According to DFT (r2SCAN), CdIn3GeN5 (C2221) has a unit cell volume (40 atoms) of 582.4 Å³.

According to rVV10, Rh2Sm (Fd-3m) has a volume of the unit cell of 452.2 Å³ and a number of formula units Z of 8.

At the hybrid DFT (HSE06) level, Cd6MgS7 (R3m) shows a unit cell volume (hexagonal axes, 42 atoms) of 1055 Å³.

According to DFT (r2SCAN), AuNb3 (Pm-3n) has a volume of the unit cell (Z = 2) of 142.1 Å³.

At the DFT (r2SCAN) level, Au4ClRb5S8 (Pmmm) shows a cell volume V of 503.6 Å³ and a number of atoms in the cell of 18.

According to rev-vdW-DF2, Cs2Th2As3 (R-3m) has a unit-cell volume (hexagonal axes) of 815.2 Å³, a number of atoms in the cell of 21 and a volume per atom of 38.82 Å³.

According to MACE-MPA-0 (machine-learned potential), AlAs3Ga3Sb (Amm2) has a volume of the conventional unit cell (16 atoms) of 399.9 Å³ and a volume per atom of 24.99 Å³.

At the OFR2 level, AuGeIn2Sr (I4mm) shows a volume of the conventional unit cell of 241.2 Å³ and a number of formula units Z of 2.

According to DFT (r2SCAN), tetragonal zinc phosphide has a conventional cell volume of 730.8 Å³ and a number of atoms in the cell of 40.

According to DFT (PBEsol), BeCdSe2 (I-42d) has a conventional cell volume (16 atoms) of 347.8 Å³.

At the DFT (r2SCAN) level, Au2InMg7 (I4/mmm) shows a conventional cell volume (20 atoms) of 434.4 Å³.

At the DFT (r2SCAN) level, KMn4P3 (P4/mmm) shows a cell volume of 159.0 Å³ and a number of atoms in the cell of 8.

According to SevenNet-0+D3(BJ) (machine-learned potential), calcite (calcium carbonate) has a unit-cell volume (hexagonal axes, 30 atoms) of 371.1 Å³ and a volume per atom of 12.37 Å³.

At the DFT (r2SCAN) level, Cu2HgS2SiTe2 (C2) shows a volume of the unit cell (16 atoms) of 372.6 Å³ and a volume per atom of 23.29 Å³.

According to PET-OMat-S (machine-learned potential), CoMnSnZr (F-43m) has a unit cell volume of 246.7 Å³ and a number of formula units Z of 4.

At the r2SCAN+rVV10 level, Cl3La4Te2 (P-3m1) shows a unit cell volume of 272.6 Å³ and a number of formula units Z of 1.

At the optB88-vdW level, cubic barium stannate shows a cell volume V of 74.14 Å³ and a number of atoms in the cell of 5.

At the r2SCAN+D3(BJ) level, SSe2Sn2Te (P3m1) shows a unit cell volume of 160.4 Å³ and a number of atoms in the cell of 6.

At the DFT (PBEsol) level, NbSi2Ta (Fm-3m) shows a unit cell volume of 244.3 Å³ and a number of formula units Z of 4.

According to PET-OMAD-S (machine-learned potential), AgPt4Zn5 (P4/mmm) has a unit cell volume of 141.9 Å³ and a number of atoms in the cell of 10.

At the PET-OMat-S (machine-learned potential) level, K3Ag2AuAs2 (P2/c) shows a cell volume V of 462.7 Å³ and a number of formula units Z of 2.

At the DFT (PBE) level, sodium aluminate (NaAlO2) (Pna21) shows a cell volume (Z = 4) of 205.1 Å³.

According to CHGNet 0.3.0 (machine-learned potential), GeHfO6Si (P2) has a volume of the conventional unit cell (Z = 1) of 164.8 Å³.

At the DFT (PBEsol) level, Co6Ga6Sc (Immm) shows a volume of the conventional unit cell (Z = 2) of 332.0 Å³.

According to PET-OMat-S (machine-learned potential), Ru6Ti5W (Immm) has a cell volume V of 352.7 Å³, a number of atoms in the cell of 24 and a volume per atom of 14.69 Å³.

According to MACE-MPA-0 (machine-learned potential), ordered W0.5Mo0.5Co3 (P-6m2) has a conventional cell volume of 92.60 Å³ and a number of atoms in the cell of 8.

According to DFT-LDA, C6H8N2O2 (P21/c) (remark: doubtful: it relaxed to a cell whose proportions differ from the given one's by over 8%) has a volume of the unit cell of 282.3 Å³ and a number of atoms in the cell of 36.

According to DFT (PBE), As2ErFe2 (P4/nmm) has a cell volume of 155.8 Å³ and a number of formula units Z of 2.

According to hybrid DFT (HSE06), Al2SiSe (I-42d) has a unit cell volume (16 atoms) of 374.9 Å³ and a volume per atom of 23.43 Å³.

According to optB88-vdW, NiPtTe4 (C2/m) has a cell volume (Z = 2) of 309.0 Å³ and a volume per atom of 25.75 Å³.

According to DFT (r2SCAN), BaSrAgRuO5 (Pmmm) has a unit cell volume (9 atoms) of 132.8 Å³.

At the r2SCAN+rVV10 level, Bi3Ca6O2 (I4/mmm) shows a unit cell volume of 566.3 Å³ and a number of formula units Z of 2.